First-principles data

Crystal & Space group & Functional & Result \\
\hline
RhCaN & P4/mmm & r²SCAN & energy above hull 0.0 meV/atom; cohesive energy 4.82 eV/atom; states at Fermi level 0.39 per eV per atom; unenhanced Sommerfeld coefficient 2.79 mJ/(mol K²); density 5.40 g/cm³ \\
Cu2CeK3Cl9 & C2/m & r2SCAN+rVV10 & energy above hull 66 meV/atom; cohesive energy 3.68 eV/atom; states at Fermi level 0.45 per eV per atom; unenhanced Sommerfeld coefficient 15.9 mJ/(mol K²); density 2.99 g/cm³ \\
TaFe4B2 & Cmmm & r²SCAN & energy above hull 85 meV/atom; cohesive energy 5.85 eV/atom; states at Fermi level 0.34 per eV per atom; unenhanced Sommerfeld coefficient 5.67 mJ/(mol K²); density 9.62 g/cm³; formation energy with spin-orbit coupling -0.274 eV/atom \\
Zr8C3N3S2 & P-3m1 & r²SCAN & energy above hull 82 meV/atom; cohesive energy 7.11 eV/atom; states at Fermi level 0.27 per eV per atom; unenhanced Sommerfeld coefficient 10.1 mJ/(mol K²); density 6.52 g/cm³ \\